Calculated properties

crystal; symmetry; system; theory; WF [eV]
Co2GaGe; Fm-3m; (331)-oriented surface; r2SCAN meta-GGA; 4.67
CaMg2Pt; Pnma; (100)-oriented surface, Ca-terminated, with Pt beneath; r2SCAN meta-GGA; 2.83